First-principles data

compound; symmetry; system; theory; remark; result
ordered Hf0.5Zr0.5Os; Fm-3m; -; DFT-r2SCAN; -; average volume per atom 17.3 Å3/atom
BiGaO3; R-3; -; r²SCAN+rVV10; -; "formation energy relative to the convex hull 75 meV atom⁻¹; crystal binding energy relative to isolated atoms 4.51 eV atom⁻¹; mass per unit volume 7.48 g/cc; energy of formation including the spin-orbit interaction -1.611 eV atom⁻¹"
Sc3YO6; Ia-3; Tm_Y, growth conditions most conducive to defect formation; r²SCAN with HSE06 band edges; -; defect formation energy at mid-gap -0.05 eV
ZnMn4Zr5; P4/mmm; -; DFT-r2SCAN; -; density of states at the Fermi level 0.63 per eV per atom
DyMgSn; I4/mmm; -; DFT-r2SCAN; -; formation enthalpy -0.67 eV atom⁻¹
GaRh2Nb2Sb; I-42d; -; r²SCAN + SOC; The undoped crystal's own electrons and holes change the coefficient by 10 μV/K or more up to 10¹⁸ per cm³ at 600 K and up to 10¹⁹ at 900 K, and the second set's often at heavier doping and lower temperature too. Those values, of which some even have their sign reversed, hang on the gap, and on giving electrons and holes the same relaxation time. HSE06 gives these bands a gap of 0.91 eV; "σ/τ at zero doping and T = 300 K 8.6e-05 ×10¹⁸ per Ω m s; σ/τ at zero doping and T = 600 K 0.040 ×10¹⁸ per Ω m s; σ/τ at zero doping and T = 900 K 0.42 ×10¹⁸ per Ω m s"
Ni4Sc3Ge4; Immm; -; DFT-r2SCAN; metallic, and in good metals electrons carry most of the heat; "bulk/shear modulus ratio 1.63; longitudinal elastic wave velocity (v_l) 6.17 km s⁻¹; transverse acoustic velocity 3.58 km s⁻¹; mean sound velocity v_m 3.97 km s⁻¹; θ_D 481 K; theoretical minimum κ_L 1.2 W/m·K"
SnAgEr; P63mc; -; r²SCAN + SOC; The undoped crystal's own electrons and holes change the coefficient by 10 μV/K or more up to 10²⁰ per cm³ at 300 K, up to 10²⁰ at 600 K and up to 10²¹ at 900 K, and the second set's often at heavier doping and lower temperature too. Those values, of which some even have their sign reversed, hang on the overlap, and on giving electrons and holes the same relaxation time. r2SCAN can close a real gap. In the DFT code and without spin-orbit coupling, HSE06 gives these bands no gap; "σ/τ at zero doping and T = 300 K 81 ×10¹⁸ per Ω m s; σ/τ at zero doping and T = 600 K 81 ×10¹⁸ per Ω m s; σ/τ at zero doping and T = 900 K 82 ×10¹⁸ per Ω m s"
Co3Zr; Pm-3m; -; SevenNet-l3i5 (machine-learned potential); without LO-TO splitting; ω_max(Γ) 235 cm^-1
Sn2Ni3Ca2; Pmma; -; DFT-r2SCAN; -; "imaginary dielectric function ε_2 (interband only) at 3 eV 6.5; imaginary dielectric function ε_2 (interband only) at 5 eV 5.4"
C12H15CuN3O5; P-1; -; r²SCAN+rVV10; -; "shortest N–H bond length 1.01 angstrom; shortest H–C bond length 1.08 angstrom; shortest N–C bond length 1.15 angstrom; shortest C–O bond length 1.24 angstrom; nearest-neighbour C–C distance 1.39 angstrom; shortest Cu–O bond length 1.96 angstrom"
ordered Mg0.5Zn0.5SiP2; I-4; -; PET-MAD-S 1.6+D3(BJ) (machine-learned potential); -; average volume per atom 19.7 Å3/atom
HfMnP; Pnma; double counting: fixed, bands: pbesol, kelvin: 300; PBEsol+DMFT at 300 K with a fixed double counting; -; magnetic-ion character at the poorer band edge in DMFT, set to 0 if gapless or if a wide band determines the gap 0.00 %
Ba2Nd2Cu2Ti2O11; P4/mmm; -; DFT-r2SCAN; -; formation enthalpy -2.92 eV atom⁻¹
RhFe4Zr; F-43m; -; r²SCAN + SOC; -; spin-only saturation magnetization μ₀M_s 1.48 T
Ca(OH)At; C2/m; -; DFT-r2SCAN; -; "in-plane electron mass 0.27 mₑ; m*_DOS (electrons) 0.26 mₑ; N_c at 300 K 3.4e+18 cm⁻³; E_CB2 − E_CB1 1.59 eV; effective mass of a hole (m*_h) 0.76 mₑ; hole eff. mass (in-plane) 0.54 mₑ"